DFT results

According to DFT-r2SCAN, tetragonal ArTl2SiF6 (I4/mmm) has a volume of the unit cell of 367.0 Å³ and a number of atoms in the cell of 20.
At the DFT-r2SCAN level, ZrSiC2 (P3m1) shows a volume of the unit cell (Z = 2) of 106.8 Å³.
At the DFT-r2SCAN level, TaWRh4Ni2 (P1) shows a volume of the unit cell (24 atoms) of 324.4 Å³.
According to SevenNet-0 (machine-learned potential), monoclinic LaHfFe4Si4 (C2/m) has a volume of the unit cell (Z = 2) of 295.0 Å³ and a volume per atom of 14.75 Å³.
According to DFT-PBE, CoNiP2 (P-3m1) has a volume of the unit cell (4 atoms) of 49.12 Å³ and a volume per atom of 12.28 Å³.
At the DFT-PBEsol level, tetragonal Cu2ZnCl4 (P-42m) shows a volume of the unit cell (Z = 1) of 145.6 Å³.
According to DFT-PBEsol, tetragonal LaMg6Al2 (P4/mmm) has a volume of the unit cell (Z = 1) of 207.6 Å³.
According to DFT-r2SCAN, tetragonal niobium nitride (NbN) (I4_1md) has a volume of the unit cell (8 atoms) of 86.94 Å³.
At the optB88-vdW level, trigonal GaScN2 (P3m1) shows a volume of the unit cell of 52.81 Å³ and a number of formula units Z of 1.
At the EAM (force field) level, monoclinic MoPt2 (C2/m) shows a volume of the unit cell (Z = 2) of 92.38 Å³.
According to DFT-r2SCAN, Ba2ZnF6 (I4/mmm) has a volume of the unit cell of 271.3 Å³ and a number of formula units Z of 2.
According to DFT-r2SCAN, Ge7Se6Te (C2/m) has a volume of the unit cell of 639.3 Å³ and a number of atoms in the cell of 28.
At the DFT-PBEsol level, CuAu-type NiPt shows a volume of the unit cell of 25.64 Å³ and a number of formula units Z of 1.
According to optPBE-vdW, rhombohedral Li2RuBr6 (R-3) has a volume of the unit cell (hexagonal axes, Z = 3) of 693.8 Å³.
At the DFT-r2SCAN level, orthorhombic CaMg(AsO4)(OH) (P2_12_12_1) shows a volume of the unit cell of 394.9 Å³ and a number of formula units Z of 4.
According to HISS, V6IrGa (Pm-3) has a volume of the unit cell (8 atoms) of 104.5 Å³ and a volume per atom of 13.07 Å³.
According to MACE-MPA-0 (machine-learned potential), CsCl-type MgLa has a volume of the unit cell (Z = 1) of 62.32 Å³.
According to r2SCAN+U, monoclinic Ni2SiO5 (C2) has a volume of the unit cell of 1774 Å³ and a number of atoms in the cell of 144.
At the PET-MAD-S 1.6 (machine-learned potential) level, tetragonal ZnGeHf2P4 (I-4) shows a volume of the unit cell (Z = 2) of 365.4 Å³ and a volume per atom of 22.84 Å³.
According to DFT-r2SCAN, trigonal MoSn4C5 (P3m1) has a volume of the unit cell of 154.5 Å³, a number of atoms in the cell of 10 and a volume per atom of 15.45 Å³.
At the DFT-r2SCAN level, cubic KRb2P (Fm-3m) shows a volume of the unit cell (Z = 4) of 554.0 Å³.
According to DFT-PBEsol, orthorhombic PrPt5 (Cmmm) has a volume of the unit cell of 215.4 Å³ and a number of formula units Z of 2.
According to PET-MAD-S 1.6 (machine-learned potential), hexagonal Sr2PtCuAs2 (P-6m2) has a volume of the unit cell (6 atoms) of 139.2 Å³.
According to MACE-MPA-0 (machine-learned potential), YBi2O4Br (P4/mmm) has a volume of the unit cell (8 atoms) of 142.9 Å³.
According to DFT-r2SCAN, rhombohedral TlTaS3 (R3m) has a volume of the unit cell (hexagonal axes) of 351.4 Å³ and a number of atoms in the cell of 15.
According to SCAN, trigonal Si2CGe (P3m1) has a volume of the unit cell of 122.0 Å³ and a number of atoms in the cell of 8.
According to DFT-r2SCAN, tetragonal Lu2Ni3P4 (P-4m2) has a volume of the unit cell (9 atoms) of 130.9 Å³.
According to DFT-r2SCAN, tetragonal Li4HgS3 (P4/mmm) has a volume of the unit cell (8 atoms) of 172.9 Å³.
According to PET-OMat-S (machine-learned potential), monoclinic Ga2SSe2 (Cc) has a volume of the unit cell of 507.8 Å³ and a number of formula units Z of 4.
According to r2SCAN+rVV10, tetragonal Cs4Sn4Ge5 (I4mm) has a volume of the unit cell of 1039 Å³, a number of atoms in the cell of 26 and a volume per atom of 39.98 Å³.
At the DFT-r2SCAN level, Ni3N (R-3c) shows a volume of the unit cell (hexagonal axes, Z = 6) of 232.1 Å³ and a volume per atom of 9.670 Å³.
According to DFT-r2SCAN, tetragonal CaScAuZn (P4mm) has a volume of the unit cell of 85.12 Å³ and a number of atoms in the cell of 4.